Simulation summary

TlCuTe [Pnma] by DFT (r2SCAN) → mean atomic volume 28 Å³ per atom